* Ga4C2SSe (No. 82): PET-OMat-S+D3(BJ) (machine-learned potential) cell volume V 262.0 Å³, number of formula units Z 2
* Pd3In (No. 51): LDA unit cell volume 243.0 Å³, number of formula units Z 4
* Cd2Zn2SeS3 (No. 42): PET-OMat-S+D3(BJ) (machine-learned potential) volume of the unit cell (32 atoms) 734.9 Å³
* B2 CoGa (Pm-3m): PBEsol cell volume (2 atoms) 22.90 Å³, volume per atom 11.45 Å³
* D019 Zr3Al: LDA unit-cell volume 159.1 Å³, number of formula units Z 2
* ZrNb2AlC2 (No. 194): PBEsol volume of the unit cell 166.0 Å³, number of atoms in the cell 12
* BiVO4 (Cmmm): PBEsol unit-cell volume 152.1 Å³, number of atoms in the cell 12
* Ta5Hf4Ni (No. 123): r²SCAN volume of the unit cell (Z = 1) 189.0 Å³, volume per atom 18.90 Å³
* Ga2AlP3 (Imm2): PBE cell volume V 250.6 Å³, number of formula units Z 2
* Ba2BiAlO6 (No. 166): r²SCAN conventional cell volume (hexagonal axes) 853.2 Å³, number of atoms in the cell 60
* MoSi3C4 (No. 8): r²SCAN conventional cell volume (Z = 2) 176.7 Å³, volume per atom 11.04 Å³
* Zr4HgF2 (No. 164): r²SCAN volume of the unit cell 136.7 Å³, number of atoms in the cell 7, volume per atom 19.53 Å³